LaCuAs (space group P63/mmc)
functional: r2SCAN meta-GGA
energy above hull (E_hull): 162 meV atom⁻¹
atomisation energy per atom: 4.63 eV atom⁻¹
N(E_F): 0.77 per eV per atom
bare linear specific-heat coefficient γ_b: 5.43 mJ/(mol K²)
theoretical density: 7.15 g/cm³

orthorhombic La2Pt8B (space group Amm2, orthorhombic)
functional: r2SCAN meta-GGA
energy above hull (E_hull): 0.0 meV atom⁻¹
atomisation energy per atom: 6.32 eV atom⁻¹
N(E_F): 0.31 per eV per atom
bare linear specific-heat coefficient γ_b: 8.1 mJ/(mol K²)
theoretical density: 15.55 g/cm³
formation energy E_f calculated with spin–orbit coupling (SOC): -0.873 eV atom⁻¹

orthorhombic Ti6FeIn2 (space group Amm2, orthorhombic)
functional: r2SCAN meta-GGA
energy above hull (E_hull): 65 meV atom⁻¹
atomisation energy per atom: 4.32 eV atom⁻¹
N(E_F): 0.77 per eV per atom
bare linear specific-heat coefficient γ_b: 16.38 mJ/(mol K²)
theoretical density: 5.98 g/cm³

orthorhombic La11Ni4Ag9 (space group Cmmm, orthorhombic)
functional: r2SCAN meta-GGA
energy above hull (E_hull): 10 meV atom⁻¹
atomisation energy per atom: 3.93 eV atom⁻¹
N(E_F): 0.85 per eV per atom
bare linear specific-heat coefficient γ_b: 48.2 mJ/(mol K²)
theoretical density: 7.57 g/cm³

tetragonal Ca2Au3Al4Si (space group P-4m2, tetragonal)
functional: r2SCAN meta-GGA
energy above hull (E_hull): 60 meV atom⁻¹
atomisation energy per atom: 3.94 eV atom⁻¹
N(E_F): 0.40 per eV per atom
bare linear specific-heat coefficient γ_b: 9.5 mJ/(mol K²)
theoretical density: 6.79 g/cm³
formation energy E_f calculated with spin–orbit coupling (SOC): -0.619 eV atom⁻¹

orthorhombic YMg4Cu2 (space group Cmmm, orthorhombic)
functional: r2SCAN meta-GGA
energy above hull (E_hull): 48 meV atom⁻¹
atomisation energy per atom: 2.77 eV atom⁻¹
N(E_F): 0.49 per eV per atom
bare linear specific-heat coefficient γ_b: 8.05 mJ/(mol K²)
theoretical density: 3.67 g/cm³

orthorhombic Ni7Ge4 (space group Imm2, orthorhombic)
functional: r2SCAN meta-GGA
energy above hull (E_hull): 26 meV atom⁻¹
atomisation energy per atom: 4.61 eV atom⁻¹
N(E_F): 0.52 per eV per atom
bare linear specific-heat coefficient γ_b: 13.3 mJ/(mol K²)
theoretical density: 8.80 g/cm³

monoclinic Na3Nd2PaTe6 (space group C2/m, monoclinic)
functional: r2SCAN+rVV10
energy above hull (E_hull): 15 meV atom⁻¹
N(E_F): 0.51 per eV per atom
bare linear specific-heat coefficient γ_b: 14.5 mJ/(mol K²)
theoretical density: 5.79 g/cm³
net magnetic moment excluding 4f moments: 1.77 μB per formula unit
formation energy E_f calculated with spin–orbit coupling (SOC): -1.372 eV atom⁻¹

monoclinic Rh2SnP (space group P21/c, monoclinic)
functional: r2SCAN meta-GGA
energy above hull (E_hull): 0.0 meV atom⁻¹
atomisation energy per atom: 5.08 eV atom⁻¹
N(E_F): 0.18 per eV per atom
bare linear specific-heat coefficient γ_b: 1.72 mJ/(mol K²)
theoretical density: 9.29 g/cm³
formation energy E_f calculated with spin–orbit coupling (SOC): -0.694 eV atom⁻¹

triclinic Ag2PbCuBr6 (space group P1, triclinic)
functional: r2SCAN+U+rVV10
energy above hull (E_hull): 60 meV atom⁻¹
N(E_F): 0.32 per eV per atom
bare linear specific-heat coefficient γ_b: 7.6 mJ/(mol K²)
theoretical density: 5.84 g/cm³
formation energy E_f calculated with spin–orbit coupling (SOC): -0.537 eV atom⁻¹

trigonal La2PI2 (space group P-3m1, trigonal)
functional: r2SCAN+rVV10
energy above hull (E_hull): 0.0 meV atom⁻¹
atomisation energy per atom: 4.81 eV atom⁻¹
N(E_F): 0.35 per eV per atom
bare linear specific-heat coefficient γ_b: 4.20 mJ/(mol K²)
theoretical density: 5.29 g/cm³
formation energy E_f calculated with spin–orbit coupling (SOC): -1.819 eV atom⁻¹

Sr4Mn3Ge3O15 (space group P63/m)
functional: r2SCAN meta-GGA
energy above hull (E_hull): 0.0 meV atom⁻¹
atomisation energy per atom: 5.31 eV atom⁻¹
N(E_F): 0.16 per eV per atom
bare linear specific-heat coefficient γ_b: 9.2 mJ/(mol K²)
theoretical density: 4.84 g/cm³